Calculated properties

Our DFT code and PySCF (cRPA) run on Cr³⁺-activated Cs2KYBr6 under 1 GPa finished: energy of the ²E state = 1.220 eV, ⁴T_2g ← ⁴A_2g absorption maximum = 0.9941 eV, E_Stokes(⁴T_2) = 0.171 eV, hν_em = 0.8227 eV